Simulation summary

Ir3Au2 (R-3m) by r2SCAN → unit-cell volume (hexagonal axes) 232.2 Å³, number of formula units Z 3, volume per atom 15.48 Å³